DFT results

Within MACE-MPA-0 (machine-learned potential), Cs2O6IBr (Cm, monoclinic) is found to have a conventional cell volume of 451.5 Å³ and a number of formula units Z of 2. Within revPBE, ε-tellurium(IV) iodide (remark: it relaxed far from the starting structure) is found to have a conventional cell volume of 6686 Å³ and a number of atoms in the cell of 80. Within DFT (r2SCAN), CdGe(PO4)2 (C2/m, monoclinic) is found to have a unit cell volume (24 atoms) of 273.4 Å³ and a volume per atom of 11.39 Å³. Within DFT-LDA, Rb2BaCd2O4 (C2/m) is found to have a conventional cell volume (18 atoms) of 357.6 Å³. Within r2SCAN+rVV10, V2Ru (P-3m1, trigonal) is found to have a volume of the unit cell (Z = 2) of 78.56 Å³. Zr2Pd2LiAg (Amm2, orthorhombic) was studied in MACE-MPA-0 (machine-learned potential), where its cell volume equals 216.6 Å³, its number of atoms in the cell equals 12 and its volume per atom equals 18.05 Å³. Within BEEF-vdW, Sr2Pd3 (Immm, orthorhombic) is found to have a volume of the conventional unit cell of 246.5 Å³ and a number of formula units Z of 2. Within DFT (r2SCAN), NbMnSi (Pnma, orthorhombic) is found to have a unit cell volume of 169.6 Å³, a number of formula units Z of 4 and a volume per atom of 14.13 Å³. LaScZn2 (P4/mmm) was studied in DFT (PBEsol), where its unit cell volume equals 84.96 Å³ and its number of atoms in the cell equals 4. Within DFT (r2SCAN), RaAcTl2 (Amm2, orthorhombic) is found to have a unit cell volume of 326.0 Å³, a number of atoms in the cell of 8 and a volume per atom of 40.75 Å³. Pt2Pb3 (P-3m1, trigonal) was studied in AM05, where its unit cell volume equals 118.8 Å³ and its number of formula units Z equals 1. Within hybrid DFT (HSE06), orthorhombic CaTiO3 (Pnma) is found to have a volume of the unit cell (20 atoms) of 221.4 Å³ and a volume per atom of 11.07 Å³. Within DFT (PBEsol), PdCuAuIn (Pmmm, orthorhombic) is found to have a volume of the conventional unit cell of 62.94 Å³ and a number of atoms in the cell of 4. RbCeTa2O7 (P4/mmm, tetragonal) was studied in r2SCAN+U, where its cell volume V (11 atoms) equals 168.0 Å³ and its volume per atom equals 15.27 Å³. NaBiZr2O6 (P4mm, tetragonal) was studied in DFT (r2SCAN), where its volume of the unit cell (10 atoms) equals 144.0 Å³. YAu3O3 (C2, monoclinic) was studied in DFT (r2SCAN), where its volume of the unit cell equals 2086 Å³, its number of atoms in the cell equals 140 and its volume per atom equals 14.90 Å³. Ga5P2As2Sb (Cm, monoclinic) was studied in PET-OMAD-S (machine-learned potential), where its unit-cell volume (20 atoms) equals 451.9 Å³. Within DFT (r2SCAN), Au5Ir3Te6 (Cmcm) is found to have a cell volume V (Z = 4) of 1321 Å³. Within PET-OMAD-S (machine-learned potential), SrCd2Al3 (P6/mmm, hexagonal) is found to have a cell volume of 131.8 Å³ and a number of atoms in the cell of 6. Within r2SCAN+U, double perovskite NaLaMgWO6 (P21, monoclinic) is found to have a unit cell volume (20 atoms) of 240.4 Å³. Within DFT (r2SCAN), Ba2PtAg2 (C2/m, monoclinic) is found to have a conventional cell volume (20 atoms) of 616.8 Å³. Within DFT (PBE), B1 lithium chloride is found to have a volume of the conventional unit cell (Z = 4) of 136.2 Å³. HfTi3O8 (P-4m2, tetragonal) was studied in DFT (PBE), where its unit cell volume equals 124.4 Å³, its number of formula units Z equals 1 and its volume per atom equals 10.37 Å³. CrFe2Si3 (Cmmm) was studied in DFT-LDA (remark: doubtful: it relaxed to a cell whose proportions differ from the given one's by over 8%), where its volume of the unit cell (12 atoms) equals 150.5 Å³.